Calculations on Ta5Ru6Cu intermetallic [No. 71] with r²SCAN (remark: metallic, and in good metals electrons carry most of the heat) yield a B/G of 3.12, a longitudinal elastic wave velocity (vl) of 5.14 km s⁻¹, a transverse wave speed cT of 2.44 km s⁻¹, an average sound velocity of 2.74 km s⁻¹, a ΘD of 329 K and a minimum lattice thermal conductivity κ_min of 0.91 W m-1 K-1.

Calculations on ZrPt2S3Se3 [Cm] with LDA (remark: doubtful: it includes the strain energy of another functional's geometry) yield a formation energy per atom of -0.79 eV atom⁻¹.

With r²SCAN+rVV10, we obtain for Sn3Se4 [R-3m] a modulus of rigidity (G) of 14.1 GPa, a modulus of elasticity of 37.8 GPa, a Poisson's ratio σ of 0.34, a mass density of 6.03 g cm⁻³, an incompressibility K of 37.9 GPa and a universal anisotropic index of 1.4.

Calculations on Ba3Ga2Al4 [C2/m] with r²SCAN yield a mean imaginary part of the interband dielectric function from 800 to 2500 nm of 21.

Calculations on Zr2AuIn intermetallic [No. 139] with r²SCAN yield a worst-axis resistivity scaling figure of merit ρ0 × λ of 24.5 ×10⁻¹⁶ Ω m².

Calculations on conduction-band electrons in brannerite-type zinc metavanadate with r²SCAN with spin–orbit coupling yield a peak thermoelectric power factor per relaxation time at 300 K of 25 ×10¹⁰ W/(m K² s), a peak thermoelectric power factor per relaxation time at 600 K of 41 ×10¹⁰ W/(m K² s) and a peak thermoelectric power factor per relaxation time at 900 K of 48 ×10¹⁰ W/(m K² s).

Calculations on holes in the valence band of Mg3Al2N4 (magnesium aluminum nitride) [No. 15] with HSE06 with spin–orbit coupling yield a Seebeck coefficient α for a doping density of 1e+18/cm³ at 900 K of 784 uV/K, a Seebeck coefficient α for a doping density of 1e+19/cm³ at 900 K of 585 uV/K, a Seebeck coefficient α for a doping density of 1e+20/cm³ at 900 K of 388 uV/K and a Seebeck coefficient α for a doping density of 1e+21/cm³ at 900 K of 196 uV/K.

Calculations on an In-on-Ba antisite defect (In_Ba) in BaIn2Se4 (barium indium selenide) [No. 70] (site 8a at 0.12 0.12 0.12, in the growth that favours it most) with r²SCAN+rVV10 with HSE06 band edges yield a midgap formation energy of 0.99 eV.